Simulation summary

Calculations on a CoTe$_3$(11-21) slab (P-31m) (no spin) with r2SCAN+rVV10 yield a surface energy of 0.62 J m⁻².